Simulation summary

1. monolayer InSe on WSi2(110): r2SCAN+rVV10 (remark: the sheet didn't stay whole) unrelaxed interfacial cleavage energy 1.107 J/m2, interlayer distance 2.608 angstrom, contact work function 4.247 eV
2. monolayer h-BN on Ta2Se: r2SCAN+rVV10 unrelaxed interfacial cleavage energy 0.309 J/m2, interlayer distance 3.371 angstrom, contact work function 3.761 eV, vacuum-level shift ΔE_vac upon sheet adsorption -0.113 eV
3. Ag(111) contact to WS2 monolayer: r2SCAN+rVV10 unrelaxed interfacial cleavage energy 0.635 J/m2, interlayer distance 2.76 angstrom, contact work function 4.58 eV, vacuum-level shift ΔE_vac upon sheet adsorption -0.313 eV
4. monolayer MoS2 on Tl(10-10): r2SCAN+rVV10 unrelaxed interfacial cleavage energy 0.457 J/m2, interlayer distance 2.91 angstrom, contact work function 3.66 eV, vacuum-level shift ΔE_vac upon sheet adsorption 0.832 eV
5. Ca2N contact to SnSe monolayer: r2SCAN+rVV10 (remark: the sheet didn't stay whole) unrelaxed interfacial cleavage energy 2.348 J/m2, contact work function 3.616 eV, vacuum-level shift ΔE_vac upon sheet adsorption 0.561 eV
6. Y(0001) contact to Sb2Te3 monolayer: r2SCAN+rVV10 (remark: the sheet didn't stay whole) unrelaxed interfacial cleavage energy 3.64 J/m2, interlayer distance 2.41 angstrom, contact work function 3.31 eV, vacuum-level shift ΔE_vac upon sheet adsorption 1.29 eV
7. Hf(0001) contact to BiOBr monolayer: r2SCAN+rVV10 unrelaxed interfacial cleavage energy 0.826 J/m2, interlayer distance 2.323 angstrom, contact work function 4.578 eV, vacuum-level shift ΔE_vac upon sheet adsorption -0.398 eV
8. Sb(0001) contact to α-In2Se3 monolayer (tetrahedral In down): r2SCAN+rVV10 unrelaxed interfacial cleavage energy 0.225 J/m2, interlayer distance 3.53 angstrom, contact work function 4.02 eV, vacuum-level shift ΔE_vac upon sheet adsorption 1.51 eV
9. Pt(111) contact to InSe monolayer: r2SCAN+rVV10 unrelaxed interfacial cleavage energy 0.944 J/m2, interlayer distance 2.431 angstrom, contact work function 5.856 eV, vacuum-level shift ΔE_vac upon sheet adsorption -1.121 eV
10. Td-MoTe2 contact to SnS2 monolayer: r2SCAN+rVV10 unrelaxed interfacial cleavage energy 0.232 J/m2, interlayer distance 3.428 angstrom, contact work function 4.774 eV, vacuum-level shift ΔE_vac upon sheet adsorption 0.435 eV
11. Sb(01-12) contact to WSi2N4 monolayer: r2SCAN+rVV10 unrelaxed interfacial cleavage energy 0.307 J/m2, interlayer distance 3.52 angstrom, contact work function 4.13 eV, vacuum-level shift ΔE_vac upon sheet adsorption -0.225 eV
12. Al(111) contact to phosphorene monolayer: r2SCAN+rVV10 unrelaxed interfacial cleavage energy 0.691 J/m2, interlayer distance 2.70 angstrom, contact work function 4.09 eV